First-principles data

compound; symmetry; theory; remark; energy of mixing from PtS2 and NbS2 in the P-3m1 structure [meV/atom]
Nb3 Pt1 S8; P-3m1; r2SCAN+D3(BJ); doubtful: the cell and its end members may not have kept one structure; 106.5